Y3MgIn2 (space group P4/mmm, No. 123) was studied in r²SCAN, where its real permittivity ε′ at 633 nm equals -5.1 and its imaginary relative permittivity (2nk) at 633 nm equals 24.
Within r²SCAN, La2Pd3ZnGe4 (space group P-4m2, No. 115) is found to have a real permittivity ε′ at 633 nm of 1.9 and an imaginary relative permittivity (2nk) at 633 nm of 15.
La4Ni2C5 (space group Pmm2) was studied in r²SCAN, where its real permittivity ε′ at 633 nm equals 5.2 and its imaginary relative permittivity (2nk) at 633 nm equals 13.
Within r²SCAN, Hf4GaSi3 (space group Pmm2) is found to have a real permittivity ε′ at 633 nm of 3.9 and an imaginary relative permittivity (2nk) at 633 nm of 19.
Within r²SCAN, CuAu2Te4 (space group C2/m, No. 12) is found to have a real permittivity ε′ at 633 nm of -14 and an imaginary relative permittivity (2nk) at 633 nm of 6.8.
Y2Mg2Zn15 (space group R-3m) was studied in r²SCAN, where its real permittivity ε′ at 633 nm equals -1.5 and its imaginary relative permittivity (2nk) at 633 nm equals 34.
Within r²SCAN, LaNiPtAl (space group R3m, No. 160) is found to have a real permittivity ε′ at 633 nm of -7.2 and an imaginary relative permittivity (2nk) at 633 nm of 19.
AgGa5Bi (space group P4/mmm, No. 123) was studied in r²SCAN, where its real permittivity ε′ at 633 nm equals -34 and its imaginary relative permittivity (2nk) at 633 nm equals 23.
Sc4Rh3Pt (space group R-3m, No. 166) was studied in r²SCAN, where its real permittivity ε′ at 633 nm equals -5.9 and its imaginary relative permittivity (2nk) at 633 nm equals 9.7.
Within r²SCAN, BaPt6B3 (space group P1, No. 1) is found to have a real permittivity ε′ at 633 nm of 2.3 and an imaginary relative permittivity (2nk) at 633 nm of 19.
Sr2ZnGa3Ge4 (space group P-4m2, No. 115) was studied in r²SCAN, where its real permittivity ε′ at 633 nm equals 6.4 and its imaginary relative permittivity (2nk) at 633 nm equals 20.
TiPd2Pt3 (space group Cmmm, No. 65) was studied in r²SCAN, where its real permittivity ε′ at 633 nm equals 0.95 and its imaginary relative permittivity (2nk) at 633 nm equals 44.
Within r²SCAN+rVV10, AgInBi (space group Immm, No. 71) is found to have a real permittivity ε′ at 633 nm of -23 and an imaginary relative permittivity (2nk) at 633 nm of 25.
YCu8Ag3 (space group R3m) was studied in r²SCAN, where its real permittivity ε′ at 633 nm equals -9.0 and its imaginary relative permittivity (2nk) at 633 nm equals 12.
TmNiGa (space group Pnma, No. 62) was studied in r²SCAN, where its real permittivity ε′ at 633 nm equals -3.2 and its imaginary relative permittivity (2nk) at 633 nm equals 19.
Ti4NbB6 (space group Cmmm) was studied in r²SCAN, where its real permittivity ε′ at 633 nm equals 3.9 and its imaginary relative permittivity (2nk) at 633 nm equals 20.